DFT results

[r2SCAN+U] MnFe2O4 in Pmn21: net magnetic moment per f.u. = 0.00 μB
[rVV10] WVS2Se2 in P-6m2, no. 187: net magnetic moment per f.u. = 0.95 μB
[rev-vdW-DF2] Rb2O (rubidium monoxide) in P-3m1, no. 164: net magnetic moment per f.u. = 0.00 μB
[r2SCAN+rVV10] CsTi18B18O6N6 in P-62m: net magnetic moment per f.u. = 0.00 μB
[r2SCAN+rVV10] Hf2Sb3 (hafnium antimonide) in P4/nmm, no. 129: net magnetic moment per f.u. = 0.00 μB
[rSCAN] Hf-V-Ru compound Hf2VRu in P4/mmm, no. 123 (remark: not the ground state): net magnetic moment per f.u. = 2.80 μB
[r2SCAN] Re5Os2B4 in R3m: net magnetic moment per f.u. = 0.00 μB
[r2SCAN] YAl3N4 in P-43m: net magnetic moment per f.u. = 0.00 μB
[r2SCAN] V-Co-Zn compound V2Co3Zn in P4/mmm, no. 123: net magnetic moment per f.u. = 0.00 μB
[r2SCAN+rVV10] ZnMnF6 (zinc manganese fluoride) in R-3, no. 148: net magnetic moment per f.u. = 3.00 μB
[r2SCAN] RbN3 (rubidium azide) in R-3m, no. 166: net magnetic moment per f.u. = 0.00 μB
[r2SCAN] ScHfTi2N4 in P4/mmm: net magnetic moment per f.u. = 0.00 μB
[PBEsol] Fe2Co3 in R-3m: net magnetic moment per f.u. = 10.37 μB
[r2SCAN+rVV10] CsCuCrTe2Se in P21/m, no. 11: net magnetic moment per f.u. = 2.72 μB
[r2SCAN+rVV10] Mn2PdBi2 in P3m1: net magnetic moment per f.u. = 4.41 μB
[r2SCAN+rVV10] Na3Mn8As3Te5 in Pmm2, no. 25: net magnetic moment per f.u. = 0.00 μB
[r2SCAN+U] Mn5F16 (manganese fluoride) in P-1, no. 2: net magnetic moment per f.u. = 19.00 μB
[r2SCAN+U] Cs2MnFeO4 (cesium manganese iron oxide) in I-4, no. 82: net magnetic moment per f.u. = 1.00 μB
[r2SCAN+rVV10] Pt2Ga2Te5 (platinum gallium telluride) in Pm, no. 6: net magnetic moment per f.u. = 0.00 μB
[r2SCAN] Ca-Pd-Ga compound CaPdGa6 in P4/mmm, no. 123: net magnetic moment per f.u. = 0.00 μB
[r2SCAN] Al3O3N in R-3m, no. 166: net magnetic moment per f.u. = 0.00 μB
[r2SCAN] TlMgRuF6 in Cm: net magnetic moment per f.u. = 0.00 μB
[r2SCAN] Hf-Ti-Ta-Au compound Hf2TiTa5Au2 in Pmma, no. 51: net magnetic moment per f.u. = 0.00 μB
[HSE06] CaTbRuH6 in F-43m (remark: 4f moments left out): net magnetic moment per f.u. = 0.00 μB